Simulation summary

At the r2SCAN+SOC level, orthorhombic HfTaMo2C4 (space group Cmmm, orthorhombic) shows a density of states within about 0.2 eV of the Fermi level of 0.412 states/eV per atom. At the r2SCAN+rVV10 level, orthorhombic LaScSe3 (space group Pnma, orthorhombic) (at T = 300 K) shows a cubic forces at classical thermal displacements percent of harmonic of 17, a four phonon percent of heat carrying phonons scattering of 9 and a tunnelling percent of conductivity of 14. According to r2SCAN, triclinic DyMoO4Br (space group P-1, triclinic) has a distance to the next valence band of 0.60 eV. At the r2SCAN+rVV10 level, a P2_1/c MoO2(010)/P6_3/mmc LiO(0001) stack shows a shortest distance across of 1.86 Å and an interface dipole of 3.23 eV.